Computed values

Rh5AgIn4 [P4/mmm]
functional: r2SCAN meta-GGA
Re(ε) at 633 nm: -2.2
Im(ε) at 633 nm: 17

PaNaK2Te4 [No. 10]
functional: r2SCAN+rVV10
V_zz at the Na nucleus: 0.153 ×10²¹ V/m²
EFG asymmetry parameter η at the Na site: 0.66
Na NQCC (absolute value): 0.385 MHz
highest Na NQR frequency: 0.206 MHz
V_zz at the Pa nucleus: -23.9 ×10²¹ V/m²
EFG asymmetry parameter η at the Pa site: 0.56

Ge3InO [Cmcm]
functional: DFT (PBEsol)
DOS near E_F (about ±0.2 eV): 0.368 states/eV per atom

B11 AgTi, under +3.6% shear between [100] and [001]
functional: HISS
DOS near E_F (about ±0.2 eV): 0.293 states/eV per atom
⟨v_F⟩: 4.417 10⁵ m/s
total energy per atom referenced to zero strain: 4.318 meV/atom
shearing stress: 2.183 GPa

post-aragonite BaCO3, H_i, under the most favorable growth conditions for the defect
functional: r2SCAN with HSE06 band edges
formation energy in the +1 charge state with the Fermi level at the valence band maximum: -1.28 eV
formation energy in the -1 charge state with the Fermi level at the valence band maximum: 5.58 eV

Ba2MgAg6Zn [C2/m]
functional: r2SCAN meta-GGA
volume: 26.1 Å³ per atom

Al4MgLa [No. 191]
functional: r2SCAN meta-GGA
compression modulus: 67 GPa

Co20Ta3B6 [No. 225]
functional: r2SCAN meta-GGA
Ta-site μ_spin magnitude (incl. SOC): 0.22 μB
net μ_spin (SOC): 22.81 μB per formula unit

Sn3Hf5 [No. 193]
functional: r2SCAN+rVV10
net magnetization: 0.00 μB per atom

CdCu2SrF8 [No. 82]
functional: HSE06 hybrid DFT
computed direct band gap: 5.05 eV

TlLi2SbBr6 [No. 148]
functional: r2SCAN+rVV10
hull distance: 35 meV/atom
cohesive energy: 2.85 eV/atom
D_calc: 4.27 g/cc
ΔE_f with SOC: -1.103 eV/atom

In2Ti5Sb [No. 139]
functional: r2SCAN meta-GGA
DOS at E_F: 0.80 per eV per atom